NiSb2O4 in P42/mbc, at 300 K; r²SCAN+U; lattice thermal conductivity κL 3.0 W/(m·K); monoisotopic lattice thermal conductivity 3.1 W/(m·K); lattice thermal conductivity κL for 100 nm grains 2.4 W/(m·K); lattice thermal diffusivity 1.4 mm²/s; volumetric heat capacity at constant volume 2.18 MJ/(m³ K); mode-heat-capacity-weighted average anharmonic linewidth as a percentage of frequency 2.0
Ga2Ni2La in #139; r2SCAN; mean atoms-in-molecules (AIM) charge on La 1.53 e; mean atoms-in-molecules (AIM) charge on Ni -0.53 e; mean atoms-in-molecules (AIM) charge on Ga -0.24 e
NpCsBS4 in #11, neptunium-237 Mössbauer spectra; r2SCAN; isomer shift at Np nuclei (NpAl2 standard) 1 mm/s
CO2 in R-3c; TASK; CBM effective mass 2.71 m₀
CdCu2GeTe2S2 in #5, vacancy on the cadmium sublattice, in the growth limit that most favours this defect; r²SCAN with HSE06 band edges; defect formation energy ΔHD,q (q = 0, EF = EV) 1.59 eV; defect formation energy ΔHD,q (q = -1, EF = EV) 1.67 eV; defect formation energy ΔHD,q (q = -2, EF = EV) 1.81 eV
potassium lanthanum sulfide in #166; HSE06; computed smallest direct band-gap energy Eg,dir 3.78 eV
LiC4PN4F2 in #57; r2SCAN; energy separation ΔE to the next valence band 0.00 eV
Sr2Pd4AuSn3 in P-4m2; r2SCAN; E 35.9 GPa; lateral contraction ratio ν 0.43; ρ_calc 8.40 g/cm3; B 80.8 GPa; universal elastic anisotropy (AU) 1.1
potassium tetracyanothallate(III) in #88; r2SCAN; average Bader volume of K 22.4 Å^3; average Bader volume of Tl 20.3 Å^3; average Bader volume of C 13.3 Å^3; average Bader volume of N 22.7 Å^3
VNb4B6 in #65; r2SCAN; optical reflectivity R at 450 nm 49 %; optical reflectivity R at 550 nm 50 %; optical reflectivity R at 633 nm 53 %; optical reflectivity R at 650 nm 53 %
ordered Hg0.4Zn0.6Te in #5; r²SCAN+rVV10; computed smallest direct band-gap energy Eg,dir 0.79 eV
ordered Mg0.25Cd0.75S in #156, uniaxial [0001] strain of -1.5%; HSE06; computed band gap Eg 2.57 eV
LiMg6GaO8 in P4/mmm; r2SCAN; r2SCAN electronic dielectric constant 3.20
ReLi2O3 in #167, neutral lithium antisite on the rhenium site, periodic cell with 48 atoms; r2SCAN; mean radial shift ⟨Δr⟩ of the defect's first neighbours (negative if inward) 0.135 Å; maximum host-atom displacement 0.171 Å
In2AgBa6N in #14; r2SCAN; magnetisation μ0M 0.057 T; spin polarization P at the Fermi energy -95 %
CoRaP2O7 in #2; HSE06; computed band gap Eg 4.95 eV
ScY3O6 in #36; r2SCAN; principal EFG component Vzz at the Sc site -6.24 ×10²¹ V/m²; quadrupole asymmetry parameter for scandium 0.90; magnitude of CQ(Sc) 33.2 MHz; Sc NQR frequency ν_NQR (highest line) 6.49 MHz
ordered Mg0.5Zn0.5Te in #115, -0.75% biaxial strain parallel to (001); LDA; ΔE vs. the undeformed cell 0.579 meV atom⁻¹; mean biaxial stress (tension positive) -0.417 GPa
CaMg3Ga2 in C2/m; r2SCAN; Ca 3d PDOS at EF (states/eV/Ca atom) 0.33; Ga 4s PDOS at EF (states/eV/Ga atom) 0.028; Ga 4p PDOS at EF (states/eV/Ga atom) 0.67
Hf3Zr5N8 in R-3m, (01-12) surface; RPBE; DFT (RPBE) adsorption energy for H* -0.25 eV; DFT (RPBE) adsorption energy for N* 0.64 eV; RPBE adsorption energy of H relative to that of N -0.894 eV
diindium trioxide in #12; r2SCAN; static εr 21.3
Al4CdAs4Se in #160; r2SCAN; min. optical phonon freq. at Γ (imag. as negative) 37.25 cm-1; lattice thermal conductivity at 300 K, averaged over x, y and z 15.62 W/(m·K); κL perpendicular to c at 300 K 20.93 W/(m·K); Tr(κL)/3 at 300 K with zero isotopic mass variance 15.76 W/(m·K)
ReBaN3 in #15; r²SCAN, without spin-orbit coupling, over all directions; CBM effective mass 2.89 m₀
Al7Ag4Ba3 in #12; r2SCAN; density of electronic states at εF 0.39 per eV per atom
Ba4Zr3TiO12 in P4/mmm, at 6 GPa; r²SCAN+rVV10; computed band gap Eg 2.29 eV
AlHgCuSe3 in #8; LDA (remark: doubtful: it includes the strain energy of another functional's geometry); ΔEf -0.45 eV/atom
elemental chlorine in #217; mBEEF; direction-averaged hole mass mh (harmonic mean) 3.278 m₀
VAg3Se3S in #160; r²SCAN+rVV10 shifted to the HSE06 gap; computed absorption onset relative to the band gap 0.49 eV; lowest photon energy with direct absorption coefficient α_dir ≥ 10 μm⁻¹ 2.28 eV; direct-transition absorption coefficient α(589 nm) 3.3 per μm; η_max of an ideal 0.5 μm thick solar cell (direct transitions only) 16.1 %
Rb2PbAs2 in Ibam; PET-OMat-S (machine-learned potential); ΔEf -0.26 eV/atom
Bi2SnIn6 in #38, tin-119 Mössbauer spectra; r²SCAN+rVV10; Sn isomer shift relative to CaSnO3 or SnO2 2.39 mm/s; Mössbauer quadrupole splitting of tin -0.72 mm/s; principal EFG component Vzz at the Sn site 8.71 ×10²¹ V/m²; quadrupole asymmetry parameter for tin 0.09
Pt9V2Sc in #123; r2SCAN; net spin moment 0.20 Bohr magnetons per atom
Pm2CePN5 in #140; r2SCAN; electron density-of-states effective mass 26 m₀; effective density of states in the conduction band at 300 K 3.3e+21 cm^-3; energy separation between the two lowest conduction bands 0.00 eV; hole effective mass 0.80 m₀; valence band DOS mass 1.3 m₀; effective density of states in the valence band at 300 K 3.8e+19 cm^-3